Computed values

compound	space group	system	functional	thermoelectric power from AMSET for 10¹⁹ electrons/cm³ at 900 K [μV K⁻¹]	AMSET-calculated power factor (PF) at 900 K, maximised over electron concentration [μW/(cm K²)]	(S²σ)_max along the best-performing axis (n-type, T = 900 K, AMSET) [μW/(cm K²)]	thermoelectric power factor (PF) anisotropy ratio, best/worst axis, with electron doping optimised for the best axis (AMSET, T = 900 K)	ZT at optimal n-type doping (T = 900 K, assumed κL)
BaSrMgP2	Cmc21	temperature: 900, bands: hse06, carriers: electrons, doping: 19	AMSET without the carriers' screening of phonons (r²SCAN's bands fitted to HSE06's, with spin-orbit coupling)	-346	5.7	12.0	9.3	0.37